Calculated properties

formula, theory, GB segregation free energy [eV], minimum segregation energy [eV], change in crystal volume due to one solute atom [Å^3]
Co impurity in Rh at T = 500 K, r²SCAN, -0.220, -0.315, -1.921